tetragonal TlGaFe₆ (No. 123) was studied in r2SCAN meta-GGA, where its volume of the unit cell equals 105.7 Å³, its number of formula units Z equals 1 and its volume per atom equals 13.21 Å³.

tetragonal Al₂Ga₂InAs₅ (No. 119) was studied in DFT-LDA, where its volume of the unit cell (20 atoms) equals 471.2 Å³.

Within rev-vdW-DF2, trigonal Al₃CuY₂ (No. 156) is found to have a volume of the unit cell (Z = 1) of 123.5 Å³.

Within DFT-LDA, cubic PtGa₃ (No. 223) is found to have a volume of the unit cell of 120.3 Å³, a number of formula units Z of 2 and a volume per atom of 15.03 Å³.

orthorhombic CdAg₆Mg₅ (No. 71) was studied in PET-MAD-S 1.6 (machine-learned potential), where its volume of the unit cell equals 434.5 Å³ and its number of atoms in the cell equals 24.

Within r2SCAN meta-GGA, hexagonal HfN (No. 194) is found to have a volume of the unit cell of 46.03 Å³ and a number of formula units Z of 2.

Within r2SCAN+rVV10, ilmenite TiFeO₃ (No. 148) is found to have a volume of the unit cell (hexagonal axes, Z = 6) of 305.4 Å³.

Within MACE-MPA-0 (machine-learned potential), trigonal Si₂C (No. 156) is found to have a volume of the unit cell of 153.3 Å³, a number of atoms in the cell of 12 and a volume per atom of 12.77 Å³.

epsilon-TiO was studied in SCAN, where its volume of the unit cell (Z = 3) equals 61.65 Å³ and its volume per atom equals 10.28 Å³.

Mg3ZnTe4 (P-43m) was studied in PET-OMat-S+D3(BJ) (machine-learned potential), where its volume of the unit cell equals 254.6 Å³ and its number of formula units Z equals 1.

Within DFT-LDA, cubic Ru₂TaTi (No. 225) is found to have a volume of the unit cell (16 atoms) of 231.9 Å³ and a volume per atom of 14.49 Å³.

Ti3VCo8Sn4 (Pm-3m) was studied in DFT (PBEsol), where its volume of the unit cell equals 214.6 Å³, its number of atoms in the cell equals 16 and its volume per atom equals 13.42 Å³.

Within MACE-MPA-0 (machine-learned potential), rhombohedral FeLa₂Ba (No. 160) is found to have a volume of the unit cell (hexagonal axes) of 437.9 Å³ and a number of atoms in the cell of 12.

Within PET-OMat-S (machine-learned potential), 3C-GaP is found to have a volume of the unit cell (Z = 4) of 166.9 Å³.

Within PET-MAD-S 1.6 (machine-learned potential), hexagonal RhHfSi (No. 189) is found to have a volume of the unit cell of 139.8 Å³ and a number of formula units Z of 3.

ScAlO3 (Pm-3m) was studied in MS2, where its volume of the unit cell equals 47.47 Å³ and its number of formula units Z equals 1.

orthorhombic RuY₂Si (No. 38) was studied in WC, where its volume of the unit cell equals 169.8 Å³ and its number of formula units Z equals 2.

Within r2SCAN meta-GGA, orthorhombic RhScSrO₄ (No. 62) is found to have a volume of the unit cell of 336.0 Å³, a number of atoms in the cell of 28 and a volume per atom of 12.00 Å³.

Within r2SCAN meta-GGA, orthorhombic TaAl₂LiN₄ (No. 31) is found to have a volume of the unit cell of 183.2 Å³ and a number of atoms in the cell of 16.

monoclinic Ga₂Au₃Y (No. 12) was studied in PET-MAD-S 1.6 (machine-learned potential), where its volume of the unit cell (24 atoms) equals 453.8 Å³.

tetragonal ZnAg₂Br₄ (No. 111) was studied in DFT (PBEsol), where its volume of the unit cell (Z = 1) equals 204.3 Å³.

orthorhombic SnZrS₃ (No. 62) was studied in r2SCANh, where its volume of the unit cell equals 500.4 Å³ and its number of atoms in the cell equals 20.

orthorhombic ZnNi₃N (No. 63) was studied in r2SCAN meta-GGA, where its volume of the unit cell (Z = 4) equals 204.2 Å³ and its volume per atom equals 10.21 Å³.

monoclinic Zn₄Cd₂S₂TeSe₃ (No. 5) was studied in r2SCAN meta-GGA, where its volume of the unit cell (24 atoms) equals 587.6 Å³.